Calculated properties

Zn2MgLa2 in Cmmm, #65 | r2SCAN | magnon bandwidth W: 293 meV
GaPtNiHf in F-43m, #216 | r2SCAN | 4s orbital population per Ga atom (occupied states): 1.2 | occupied Ga 4s band center relative to the Fermi level: -7.68 eV | 4p orbital population per Ga atom (occupied states): 2.6 | occupied Ga 4p band center relative to the Fermi level: -4.00 eV
α-quartz SiO2, C_O-K_i associate | HSE06 (remark: C_O–K_i(+2) may not be converged) | pair binding energy for (C_O-K_i)²⁺ formed from C_O¹⁺ + K_i¹⁺ (energy released on pairing): 0.20 eV
Th2S3 in Pnma, #62 | r2SCAN (remark: the magnetic order is undecided) | maximum local magnetic moment: 0.06 μB | magnetisation μ_0M: 0.03 T | magnitude of the spin polarization at the Fermi level: 22 % | energy of the lowest non-ferromagnetic order relative to the ferromagnetic state: 2 meV per magnetic atom